According to PBEsol, AgAuK₂S₂ (space group C2/m) has a volume of the conventional unit cell of 315.0 Å³, a number of formula units Z of 2 and a volume per atom of 26.25 Å³.
At the r²SCAN+rVV10 level, AlV₃ (space group Cmcm) shows a volume of the conventional unit cell of 217.7 Å³, a number of atoms in the cell of 16 and a volume per atom of 13.61 Å³.
According to r²SCAN, CdF₆MgSn (space group P312) has a volume of the conventional unit cell of 133.5 Å³ and a number of formula units Z of 1.
At the r²SCAN level, Co₂Mo₃Ru₁₀Ta (space group I4/mmm) shows a volume of the conventional unit cell of 440.1 Å³ and a number of atoms in the cell of 32.
According to r²SCAN, Hf₂MgN₃ (space group Immm) has a volume of the conventional unit cell (12 atoms) of 134.6 Å³ and a volume per atom of 11.22 Å³.
According to r²SCAN, CdGa32Al3N36 (space group P3m1) has a volume of the conventional unit cell (Z = 1) of 820.8 Å³.
At the PBEsol level, Ga2AlSb3 (space group P3m1) shows a volume of the conventional unit cell of 172.9 Å³ and a number of formula units Z of 1.
According to r²SCAN+D4, Ga₃H₃Sb₂ (space group P2₁) has a volume of the conventional unit cell of 306.2 Å³ and a number of formula units Z of 2.